At the r2SCAN meta-GGA level, AgAuIn$_{2}$Pd$_{2}$Zr$_{2}$ (P$\bar{4}$m2) shows a theoretical band gap of 0.00 eV.
According to r2SCAN meta-GGA, Al$_{4}$PtSr$_{2}$Zn$_{3}$ (P$\bar{4}$m2) has a shear modulus of 31.7 GPa, a Young's modulus of 82.0 GPa, a Poisson ratio of 0.29, a density of 5.49 g/cm³ and a hydrostatic bulk modulus of 66.2 GPa.
At the r2SCAN+rVV10 level, CrS$_{8}$Sb$_{3}$Tl$_{3}$ (R$\bar{3}$m) shows a states at Fermi level with spin-orbit coupling of 0.34 per eV per atom.
At the r2SCAN meta-GGA level, Nb12CrGa5C6 (P-62m) shows an energy of formation of -0.52 eV/atom.
At the HSE06 hybrid DFT level, a Sn$_\text{In}$ center in In$_{2}$Se$_{2}$Te (I4$_{1}$md) shows a transition level above valence band (+1/-1) of 1.40 eV and a transition level below conduction band (+1/-1) of 0.80 eV.
According to N12, AlC$_{2}$Ta$_{3}$ (P6$_{3}$/mmc) has a density of states within about 0.4 eV of the Fermi level of 0.199 states/eV per atom.
According to r2SCAN+rVV10, the (001) facet of ordered Cd$_{0.75}$Zn$_{0.25}$Te (I$\bar{4}$2m) (top layer a half-occupied layer of Cd, then 2 Te, from the bulk band edges) has a surface electron affinity of 3.95 eV.
According to r2SCAN+D3(BJ)-ATM, ordered Rb$_{0.6}$Na$_{0.2}$Li$_{0.2}$I (Imm2) has a mean electron mass of 0.31 m_e.
At the r2SCAN meta-GGA level, B$_{6}$BaLi$_{3}$NaO$_{12}$ (R$\bar{3}$) shows a theoretical band gap of 5.97 eV.
At the r2SCAN+rVV10 level, HfS$_{6}$Zr$_{2}$ (C2/m) (temperature: 300 K) shows a lattice thermal conductivity of 7.8 W/(m K), an isotopically pure lattice thermal conductivity of 7.8 W/(m K), a lattice thermal conductivity in 100 nm grains of 4.0 W/(m K), a lattice thermal diffusivity of 4.7 mm²/s, an isochoric heat capacity of 1.65 MJ/(m³ K) and a heat capacity weighted anharmonic linewidth percent of frequency of 3.9.
At the r2SCAN meta-GGA level, titanium monosulphide (TiS) (P6$_{3}$/mmc) (temperature: 300 K) shows a frequency below which heat is carried in 100 nm grains (50%) of 141 cm-1 and a frequency below which heat is carried in 100 nm grains (90%) of 231 cm-1.
At the a dielectric-dependent hybrid with spin–orbit coupling level, PbHf$_{0.25}$Sn$_{0.75}$O$_{3}$/SrZrO$_{3}$, (001) orientation, at the in-plane lattice constant of BaSnO$_{3}$ (remark: this method failed a lab check: barrier for electrons) shows an electron barrier from the first layer into the second of 1.512 eV.